First-principles data

r²SCAN+rVV10 run on Magnéli phase Ti4O7, Nb(Ti) defect (site 4 of 4), 1 in 16 (remark: doubtful: it includes the strain energy of another functional's geometry) finished: energy of substitution = 1.95 eV
r2SCAN run on BiGa3(BO3)4 (R32) finished: average on-site force constant of Bi = 184 N/m, average on-site force constant of Ga = 273 N/m, average on-site force constant of B = 615 N/m, average on-site force constant of O = 346 N/m
HSE06 run on YScRhPt (P4mm), V(Pt)^{0} defect, 32-atom cell, from the pure elements (remark: doubtful: it includes the strain energy of another functional's geometry) finished: formation energy = 2.22 eV
r2SCAN run on Cr4Ge2CN (P-3m1), spins alternating (11-20) planes finished: density = 6.754 g cm⁻³, average nearest-neighbor distance = 2.159 Å